Simulation summary

formula	symmetry	system	method	result
NdAuSb<sub>2</sub>	P4/nmm	-	r2SCAN+rVV10	Nd-5d N(E<sub>F</sub>) per eV per Nd atom 0.25; Au-5d N(E<sub>F</sub>) per eV per Au atom 0.072; Sb-5s N(E<sub>F</sub>) per eV per Sb atom 0.029; Sb-5p N(E<sub>F</sub>) per eV per Sb atom 0.35
ordered Cd<sub>0.2</sub>Zn<sub>0.8</sub>Te<sub>0.8</sub>S<sub>0.2</sub>	Imm2	Va<sub>Te</sub> center, crystallographic site 4d, (x, y, z) = (0, 0.1, 0.3)	r2SCAN+rVV10 with HSE06 band edges	zero-phonon line (ZPL) for hole capture at q = +1 1.05 eV; reorganization energy for hole capture by the q = +1 defect 0.93 eV; average phonon energy ⟨ħω⟩ for hole trapping at a defect of charge +1 11 meV; lower bound on the Huang–Rhys factor S for hole capture in charge state +1 86.1; classical NMP hole-capture barrier (initial charge state +1) 0.00 eV